Calculated properties

Compound	Symmetry	Theory	Result
CsRuClO6	C2, monoclinic	r2SCAN	unit cell volume 699.1 Å³; number of atoms in the cell 36
Ti6Al2P	P-62m, hexagonal	r2SCAN	unit cell volume (9 atoms) 145.6 Å³; volume per atom 16.18 Å³
In4SeS	C2/m, monoclinic	BLYP	unit cell volume 808.5 Å³; number of atoms in the cell 24
Cd3Zn2Sn	P4/mmm	HISS	unit cell volume (6 atoms) 123.9 Å³
AuScF4	Cmmm, orthorhombic	r2SCAN+D3(BJ)	unit cell volume 193.7 Å³; number of formula units Z 2
Mo2V2C3	R3m, rhombohedral	PBEsol	unit cell volume (hexagonal axes) 216.2 Å³; number of atoms in the cell 21
Sc2AsSb	P4/mmm, tetragonal	TM	unit cell volume 90.12 Å³; number of formula units Z 1
Au8AgSi2	C2/m, monoclinic	PET-OMAD-S (machine-learned potential)	unit cell volume (Z = 2) 366.5 Å³
CuZr2	I4/mmm	PBE	unit cell volume (6 atoms) 116.8 Å³
chalcopyrite CuInS2	-	PBE	unit cell volume (16 atoms) 348.3 Å³
Tl2In2BrCl5	P1	PBEsol	unit cell volume (10 atoms) 317.4 Å³; volume per atom 31.74 Å³
GeScBiTe4	Cmme, orthorhombic	PET-OMat-S (machine-learned potential)	unit cell volume (Z = 4) 897.8 Å³; volume per atom 32.06 Å³
Sr3Ca3SnS8	R-3m, rhombohedral	r2SCAN	unit cell volume (hexagonal axes) 1185 Å³; number of formula units Z 3
In2Au2O3Se3	C2, monoclinic	PBEsol	unit cell volume (20 atoms) 369.2 Å³; volume per atom 18.46 Å³
ZrTaC	P3m1, trigonal	r2SCAN	unit cell volume 45.93 Å³; number of formula units Z 1
LiCu2Rh3S6	R-3, rhombohedral	PBEsol	unit cell volume (hexagonal axes) 529.6 Å³; number of formula units Z 3
GeP2	Pa-3, cubic	PBEsol	unit cell volume 208.2 Å³; number of formula units Z 4; volume per atom 17.35 Å³
CuNbO3	R-3c, rhombohedral	PBE	unit cell volume (hexagonal axes) 338.5 Å³; number of atoms in the cell 30
Cd2ZnTe3	P3m1, trigonal	OFR2	unit cell volume (Z = 1) 192.4 Å³
Nb2CN	Imm2, orthorhombic	PET-OMat-S (machine-learned potential)	unit cell volume 91.46 Å³; number of atoms in the cell 8
L12 ZrPt3	-	PBEsol	unit cell volume (Z = 1) 63.86 Å³
La2YNi2B2N3	I4/mmm, tetragonal	PBEsol	unit cell volume (Z = 2) 260.4 Å³; volume per atom 13.02 Å³
Mo2Rh3	P-3m1, trigonal	PBEsol	unit cell volume 143.4 Å³; number of atoms in the cell 10; volume per atom 14.34 Å³
Lu2TaBiO8	C2, monoclinic	r2SCAN+rVV10	unit cell volume (Z = 2) 291.1 Å³; volume per atom 12.13 Å³
BaMoO4	I41/amd, tetragonal	r2SCAN	unit cell volume 459.0 Å³; number of atoms in the cell 24
BeGeAsP	Pm, monoclinic	PBE	unit cell volume 152.8 Å³; number of formula units Z 2; volume per atom 19.10 Å³
PtAuNi2Si2	P3m1, trigonal	PBE	unit cell volume (Z = 1) 85.45 Å³; volume per atom 14.24 Å³
CuSc5Se4	I4/m, tetragonal	r2SCAN	unit cell volume (20 atoms) 403.0 Å³
NaLi2AcBi2	P-3m1, trigonal	mBEEF	unit cell volume 159.5 Å³; number of atoms in the cell 6
Bi4Se3O4	Amm2, orthorhombic	HSE06	unit cell volume 433.4 Å³; number of atoms in the cell 22; volume per atom 19.70 Å³
LaIr3Ga4	P4/mmm	r2SCAN	unit cell volume 146.6 Å³; number of atoms in the cell 8
Sr2Pt5Si3	Ibam	r2SCAN	unit cell volume (40 atoms) 755.2 Å³